Computed values

Calculations on copper(I) aluminate (CuAlO2) in R-3m, no. 166 with MACE-MPA-0 (machine-learned potential) yield a cell volume V (hexagonal axes) of 116.7 Å³ and a number of formula units Z of 3.
Calculations on cuprite dicopper oxide with r2SCAN yield a conventional cell volume (Z = 2) of 76.54 Å³ and a volume per atom of 12.76 Å³.
Calculations on Ca2LaVN4 in Pmn2_1, no. 31 with r2SCAN yield a cell volume V of 265.1 Å³ and a number of formula units Z of 2.
Calculations on WMoRuPt in Pmmm, no. 47 with r2SCAN yield a cell volume of 59.47 Å³ and a number of atoms in the cell of 4.